hybrid DFT (HSE06) predicts that KIn2I3 (I4/mmm) has a computed VBM–CBM gap of 2.07 eV.

DFT (r2SCAN) gives Ga(IO3)3 (P6_3) a shortest I–O distance of 1.79 Å and a shortest Ga–O distance of 1.97 Å.

r2SCAN+rVV10 predicts that ordered GeTe0.8Se0.2 (I4/mmm) has a mean Ge Bader volume of 19.7 Å3, a mean Te Bader volume of 31.8 Å3 and a mean Se Bader volume of 28.3 Å3.

DFT (r2SCAN) predicts that Ba2LaNbO6 (C2/m) has a modulus of rigidity (G) of 44.2 GPa, a Young's modulus of 119 GPa, a Poisson ratio (ν) of 0.35, a density ρ of 6.18 g/cm³, a bulk modulus −V(∂P/∂V) of 129 GPa and a universal elastic anisotropy (AU) of 0.95.

DFT (r2SCAN) gives Y2MnScS6 (P2_1/c) (evaluated at temperature T = 600 K) a cubic force at classical thermal amplitudes (% of harmonic) of 25, a percentage share of four-phonon interactions in the scattering of heat-conducting phonons of 20 and a percentage of κ_lat carried by phonon coherences of 35.

DFT (r2SCAN) predicts that Ag2AuVS4 (I-42m) (remark: has imaginary modes) has a wavenumber of the most imaginary phonon mode of -16 1/cm.

DFT (r2SCAN) gives the 119Sn Mössbauer spectrum of Sr2Pd3Sn2 (C2/m) an isomer shift (IS) at the Sn site relative to CaSnO3 or SnO2 of 1.82 mm/s, a quadrupole splitting ΔEQ of Sn of 0.55 mm/s, a zz component of the Sn electric-field-gradient tensor in its principal axis system of -6.45 ×10²¹ V/m² and a Sn quadrupolar asymmetry parameter ηQ of 0.34.

DFT (r2SCAN) predicts that Mg6Sn2Si (Immm) has a hull distance of 11 meV per atom, a cohesive energy (E_coh) of 2.61 eV per atom, a density ρ of 3.14 g/cm³ and an E_form (SOC) of -0.232 eV per atom.

hybrid DFT (HSE06) gives the Zr 3d5/2 XPS peak of ordered Hf0.25Zr0.75O2 (I-42m) a core-level binding energy referenced to the VBM of 177.95 eV.

PET-OMat-S (machine-learned potential) predicts that YPt2Zn3 (P6/mmm) has a lowest optical phonon frequency at Γ (imaginary shown as negative) of 64.00 1/cm.

DFT (LDA) gives CdGe2I6 (C2/m) an average volume per atom of 33.3 Å³/atom.

DFT (r2SCAN) gives BaC2 (C2/c) a lowest optical phonon frequency at Γ (imaginary shown as negative) of 51.04 1/cm.

DFT (r2SCAN) predicts that La2Rh4AlGe3 (P-4m2) has an elastic stiffness constant C11 of 174 GPa, an elastic stiffness constant C12 of 119 GPa, an elastic stiffness constant C13 of 118 GPa, an elastic stiffness constant C33 of 175 GPa, an elastic stiffness constant C44 of 51.0 GPa and an elastic stiffness constant C66 of 33.7 GPa.

r2SCAN+rVV10 predicts that Fm-3m MgO(100) on Pbam Bi2Al4O9(010) has a work of separation (WoS) of 0.287 J m⁻², a shortest interatomic distance across the interface of 2.18 Å and an interfacial dipole of 0.437 eV.

hybrid DFT (HSE06) predicts that Mn2Cm2O7 (Fd-3m) has a largest absolute local magnetic moment on Cm (within atomic spheres) of 6.23 Bohr magnetons and a magnitude of the largest Mn magnetic moment within atomic spheres of 2.83 Bohr magnetons.

G0W0 from r2SCAN gives AgCd3 (P63/mmc) (start: r²SCAN) a hot-electron lifetime at 2 eV (G0W0) of 22.6 fs, an inelastic mean free path (IMFP) of 2 eV electrons from G₀W₀ of 30.0 nm, a G0W0 quasiparticle lifetime of holes 2 eV below the Fermi level of 12.7 fs, a hole λ_inel (2 eV, G₀W₀) of 17.1 nm and an inelastic mean free path (IMFP) of 5 eV electrons from G₀W₀ of 5.3 nm.